First-principles data

r²SCAN run on rhombohedral SnPb₄Se₂Te₃ [R3m] finished: volume of the unit cell (hexagonal axes, Z = 3) = 963.9 Å³, volume per atom = 32.13 Å³
PET-OMAD-S (machine-learned potential) run on trigonal GaB₂N₂P [P3m1] finished: cell volume (12 atoms) = 115.9 Å³
HSE06 run on K2TeBr4I2 [C2/m] finished: unit cell volume = 710.3 Å³, number of formula units Z = 2
r²SCAN run on orthorhombic Al₅O₃N₃ [Pmm2] finished: cell volume = 124.1 Å³, number of formula units Z = 1, volume per atom = 11.28 Å³
revTPSS run on hexagonal PbHSeBr [P6₃mc] finished: cell volume V (Z = 2) = 226.9 Å³
GGA-PBEsol run on tetragonal CaRhPtGa₂ [P4/nmm] finished: volume of the unit cell (10 atoms) = 183.3 Å³, volume per atom = 18.33 Å³
rev-vdW-DF2 run on In3Ga3S2Se4 [Cm] finished: volume of the conventional unit cell = 634.8 Å³, number of formula units Z = 2
vdW-DF2 run on P2Te2S [R-3m] finished: conventional cell volume (hexagonal axes, 15 atoms) = 410.2 Å³